1. hexagonal Ga2Ce in P6/mmm, no. 191: OFR2 magnetic moment per formula unit 0.87 μB
2. CsCd4As3 in P4/mmm: r2SCAN magnetic moment per formula unit 0.00 μB
3. orthorhombic RuCoW in Ima2, no. 46: r2SCAN magnetic moment per formula unit 0.50 μB
4. BaSi2-type barium digermanide: r²SCAN+rVV10 magnetic moment per formula unit 0.00 μB
5. cubic ZrPuBa2O6 in Fm-3m, no. 225: r²SCAN+U magnetic moment per formula unit 0.00 μB
6. orthorhombic manganese silicon nitride (MnSiN2) in Pna21, no. 33: LAK magnetic moment per formula unit 0.00 μB
7. hexagonal Zr4Hf5 in P63/mcm, no. 193: r2SCAN magnetic moment per formula unit 0.00 μB
8. triclinic SnLi2RbF8 in P-1, no. 2: r2SCAN magnetic moment per formula unit 1.00 μB
9. Zr2FeN in P63/mmc: WC magnetic moment per formula unit 0.81 μB
10. orthorhombic MgBaH2F2 in Cmc21, no. 36: r²SCAN+rVV10 magnetic moment per formula unit 0.00 μB
11. orthorhombic NbCoSr3O7 in Aea2, no. 41: r²SCAN+U magnetic moment per formula unit 0.00 μB
12. monoclinic cupric metaphosphate (CuP2O6) in C2/c, no. 15: r2SCAN (remark: the magnetic order is undecided) magnetic moment per formula unit 1.00 μB
13. rhombohedral Pd2AgTe6 in R-3, no. 148: r²SCAN+rVV10 magnetic moment per formula unit 0.00 μB
14. monoclinic PuTlK2Cl6 in P21/c, no. 14: r²SCAN+U magnetic moment per formula unit 5.0 μB
15. CrTa4NbSi6 in P2/m: r²SCAN+rVV10 (remark: another spin order may be lower) magnetic moment per formula unit 2.58 μB
16. orthorhombic VInSrO4 in Pnma, no. 62: PBE+U (remark: another spin order may be lower) magnetic moment per formula unit 2.00 μB
17. monoclinic Co2SrGeO6 in C2/m, no. 12: r²SCAN+U magnetic moment per formula unit 0.00 μB
18. cubic GaIn3P4 in P-43m, no. 215: HSE06 magnetic moment per formula unit 0.00 μB
19. orthorhombic CoFeB2 in Amm2, no. 38: optB86b-vdW (remark: other calculations of this phase find no net moment) magnetic moment per formula unit 0.66 μB
20. orthorhombic ZnLaSiSb in Cmm2, no. 35: r²SCAN+rVV10 magnetic moment per formula unit 0.00 μB
21. InAl(BO3)2 in R-3: HSE06 magnetic moment per formula unit 0.00 μB
22. BaFe2Se3 in Pnma: B3LYP (remark: in its own antiferromagnetic order) magnetic moment per formula unit 0.00 μB
23. tetragonal VNbF6 in I4/mmm, no. 139: PBEsol magnetic moment per formula unit 0.00 μB
24. orthorhombic Hg2Ir2La5 in Cmce, no. 64: r2SCAN magnetic moment per formula unit 0.00 μB
25. monoclinic In2SiS5 in P21/c, no. 14: r²SCAN+rVV10 magnetic moment per formula unit 0.00 μB
26. AgCo4Ni3 in C2/m: r2SCAN (remark: another spin order may be lower) magnetic moment per formula unit 9.40 μB
27. tetragonal GaBe2LiTe4 in I-42m, no. 121: r2SCAN magnetic moment per formula unit 0.00 μB
28. triclinic Fe5Pt in P-1, no. 2: r2SCAN (remark: another spin order may be lower) magnetic moment per formula unit 14.47 μB
29. orthorhombic Pt3Pd2Mn3 in Cmmm, no. 65: r2SCAN magnetic moment per formula unit 4.27 μB
30. orthorhombic Al3BeAs3S in Pmn21, no. 31: HSEsol magnetic moment per formula unit 0.00 μB
31. rhombohedral PuK2Si2O6 in R-3m, no. 166: r2SCAN magnetic moment per formula unit 0.00 μB
32. trigonal Zr2VS6 in P-31m, no. 162: LDA (remark: another spin order may be lower) magnetic moment per formula unit 1.01 μB